Calculated properties

Crystal, Symmetry, Method, Unit cell volume (Z = 4) [Å³], Volume per atom [Å³]
monoclinic HfGeO₄, C2/m, DFT-r2SCAN, 304.8, 12.70